crystal, space group, method, computed onset above band gap [eV], onset of direct absorption at 10 per μm [eV], direct absorption at 589 nm [per μm], efficiency of an ideal solar cell 0.5 μm thick by direct absorption [%]
UH2Te, Pmmn, r2SCAN shifted to the HSE06 gap, 0.15, 1.43, 16, 28.4